First-principles data

| formula | space group | system | functional | lowest zone-centre optic mode frequency (negative when imaginary) [1/cm] |
|---|---|---|---|---|
| LiInO2 | I4_1/amd, tetragonal | +2% uniaxial strain along [001], other dimensions held | GGA-PBE | 96.96 |